First-principles data

Ta4Rh5 intermetallic, (100) surface slab, about 8 Å thick ({110} on the underlying cubic axes), with Cu for the outermost Rh by DFT (r2SCAN) -> density of states within about 0.2 eV of the Fermi energy 0.701 states/eV per atom
sodium chromium fluoride (NaCrF4) [P2_1/c, #14] by hybrid DFT (HSE06) -> theoretical Eg^dir 5.38 eV